DFT results

Task: estimate the SevenNet-0+D3(BJ) (machine-learned potential) result for tetragonal mercurous fluoride [I4/mmm].
Answer: unit-cell volume 152.6 Å³ and number of atoms in the cell 8

Q: What does GGA-PBEsol give for rhombohedral magnesium germanium nitride [R-3m]?
A: The unit cell volume (hexagonal axes) is 113.6 Å³, the number of atoms in the cell is 12 and the volume per atom is 9.466 Å³.

Q: What does MACE-MPA-0 (machine-learned potential) give for orthorhombic CuLaPdY [Amm2]?
A: The cell volume V is 192.0 Å³ and the number of atoms in the cell is 8.

Q: What does rev-vdW-DF2 give for trigonal Ge2SbScTe5 [P3m1]?
A: The conventional cell volume is 262.4 Å³, the number of formula units Z is 1 and the volume per atom is 29.16 Å³.

Task: estimate the r2SCAN meta-GGA result for rhombohedral HfO2Se2Zr [R3].
Answer: unit-cell volume (hexagonal axes) 1187 Å³, number of formula units Z 12 and volume per atom 16.48 Å³

Task: estimate the r2SCAN meta-GGA result for tetragonal CaI4Li2 [P4_122].
Answer: unit cell volume (Z = 4) 987.3 Å³

Q: What does B3LYP give for Dy4GaSbS9 [Aea2]?
A: The conventional cell volume (Z = 8) is 2790 Å³.

Task: estimate the r2SCAN meta-GGA result for monoclinic AuClF2Rb [C2/m].
Answer: cell volume V 481.6 Å³ and number of formula units Z 4